DFT results

Co₆AlGaSi₄ (#191) / r²SCAN / unit-cell volume: 151.7 Å³ / number of atoms in the cell: 12
barium rhodate (BaRhO₃) (#194) / HSE / cell volume: 142.3 Å³ / number of formula units Z: 2